## BaYSe2F (space group P4/mmm, #123)
r²SCAN+rVV10 results
isochoric heat capacity (50 K): 58.0 J/(mol K)
isochoric heat capacity (100 K): 91.0 J/(mol K)
isochoric heat capacity (200 K): 111.5 J/(mol K)
isochoric heat capacity (298 K): 118.0 J/(mol K)
isochoric heat capacity (600 K): 123.0 J/(mol K)
isochoric heat capacity (1000 K): 124.0 J/(mol K)